Simulation summary

Within LDA, ordered K0.25Li0.75F (No. 221) (remark: doubtful: the cell and its end members may not have kept one structure) is found to have an energy of mixing from LiF and KF in the Fm-3m structure of 334.2 meV/atom.